DFT results

Crystal	Space group	Method	Result
rhombohedral W2Y2O7	R3m	DFT (r2SCAN)	density 8.10 g cm⁻³; decomposition energy (negative if stable) 172 meV per atom; cohesive energy (E_coh) 6.82 eV/atom; total DOS at the Fermi energy 0.24 per eV per atom
hexagonal barium oxychloride	P63mc	r2SCAN+rVV10	average Bader volume of Ba 26.1 Å³; average Bader volume of O 16.4 Å³; average Bader volume of Cl 32.5 Å³
(012)-oriented orthorhombic ZnCa2Si3 surface	Fmmm	DFT (r2SCAN)	E_surf 0.81 J m-2
pilsenite (Bi4Te3)	R-3m	vdW-DF3-opt2	calculated band gap 0.00 eV